Y3CdAlS7 [P63]; PET-MAD-S 1.6 (machine-learned potential); unit cell volume (Z = 2) 511.3 Å³
half-Heusler PbPdZr; r2SCAN; volume of the conventional unit cell 266.9 Å³; number of formula units Z 4
double perovskite Cs2AgInF6 [Fm-3m]; PBEsol; unit cell volume 732.1 Å³; number of formula units Z 4
2H-Au; PBEsol (remark: doubtful); cell volume V 33.99 Å³; number of atoms in the cell 2
In4Te [I4/m, No. 87]; r²SCAN+rVV10; unit-cell volume (Z = 2) 274.6 Å³
FeMgO4 [Pnc2, No. 30]; TM; cell volume V 118.5 Å³; number of atoms in the cell 12; volume per atom 9.878 Å³
CuPt2Pd2 [Cmcm, No. 63]; EAM (force field); unit-cell volume (Z = 4) 281.0 Å³
Ir3Ag3Co2 [Amm2, No. 38]; PBEsol; conventional cell volume 225.1 Å³; number of formula units Z 2; volume per atom 14.07 Å³